DFT results

Calculations on fcc zirconium with r²SCAN yield a unit-cell volume (4 atoms) of 93.28 Å³.